Formula	Symmetry	Functional	net magnetic moment μ [μB/atom]
Ge₃S₇Se₅Zn₆	P222₁, no. 17	DFT-r2SCAN	0.00
Cd₂InZr₄	Cmmm, no. 65	DFT-r2SCAN	0.00